Calculated properties

Crystal	Space group	Functional	Smallest vertical gap relative to the band gap Eg, both from DD-r2SCANH [eV]
hexagonal AlGaTeS	P6_3mc	DD-r2SCANH with spin-orbit coupling	0.40
LaBi2O4Cl	P4/mmm	DD-r2SCANH with spin-orbit coupling	0.56
monoclinic Al2Te2Se	Cc	DD-r2SCANH with spin-orbit coupling	0.09
cubic Zn3MgO4	Pm-3m	DD-r2SCANH with spin-orbit coupling	1.25
rhombohedral Co2NiCaO6	R-3	DD-r2SCANH	0.03